diantimony trisulfide (#12), Cl_S defect, 4i, frac. coords. 0.43 0 0.15, growth conditions minimizing the defect's E_form by r2SCAN+rVV10 with HSE06 band edges → formation energy in the +1 charge state with the Fermi level at the valence band maximum -0.56 eV, formation energy in the 0 charge state with the Fermi level at the valence band maximum 1.01 eV, formation energy in the -1 charge state with the Fermi level at the valence band maximum 2.29 eV
RTP (RTP), F_O defect, Wyckoff position 4a at (0.22, 0.55, 0.68), chemical potentials most favourable to the defect by r2SCAN with HSE06 band edges → formation energy in the +1 charge state with the Fermi level at the valence band maximum -3.85 eV, formation energy in the 0 charge state with the Fermi level at the valence band maximum 0.11 eV, formation energy in the -1 charge state with the Fermi level at the valence band maximum 5.60 eV
AgTaS3 (Cmcm), Ti on Ta's site, in the growth that favours it most by r2SCAN with HSE06 band edges → formation energy in the 0 charge state with the Fermi level at the valence band maximum 0.88 eV, formation energy in the -1 charge state with the Fermi level at the valence band maximum 0.90 eV
Ca2SnO4 (Imma), Li on Ca's site, site 4e at 0 0.25 0.61, in the growth that favours it most by r2SCAN with HSE06 band edges (remark: further charges may be stable) → formation energy in the +1 charge state with the Fermi level at the valence band maximum 2.06 eV, formation energy in the 0 charge state with the Fermi level at the valence band maximum 1.75 eV, formation energy in the -1 charge state with the Fermi level at the valence band maximum 2.86 eV
wurtzite aluminium nitride, Ru_Al defect, under the most favorable growth conditions for the defect by r2SCAN with HSE06 band edges → formation energy in the -3 charge state with the Fermi level at the valence band maximum 18.36 eV
Ag4SiO4 (P42/n), interstitial O, in equilibrium with the phases into which the crystal would decompose by r2SCAN with HSE06 band edges → formation energy in the 0 charge state with the Fermi level at the valence band maximum 1.25 eV, formation energy in the -1 charge state with the Fermi level at the valence band maximum 2.67 eV, formation energy in the -2 charge state with the Fermi level at the valence band maximum 4.77 eV
diamond cubic elemental silicon, Co_Si defect, under the most favorable growth conditions for the defect by r2SCAN with HSE06 band edges → formation energy in the +1 charge state with the Fermi level at the valence band maximum 2.79 eV, formation energy in the 0 charge state with the Fermi level at the valence band maximum 3.06 eV, formation energy in the -1 charge state with the Fermi level at the valence band maximum 3.88 eV, formation energy in the -2 charge state with the Fermi level at the valence band maximum 5.26 eV, formation energy in the -3 charge state with the Fermi level at the valence band maximum 7.16 eV
ordered Hg0.25Cd0.75Te (#115), Li_Cd defect, 1d (0, 0, 0.5), growth limit minimizing the defect's ΔHf by r2SCAN+rVV10 with HSE06 band edges → formation energy in the +1 charge state with the Fermi level at the valence band maximum 1.32 eV, formation energy in the 0 charge state with the Fermi level at the valence band maximum 0.75 eV, formation energy in the -1 charge state with the Fermi level at the valence band maximum 0.78 eV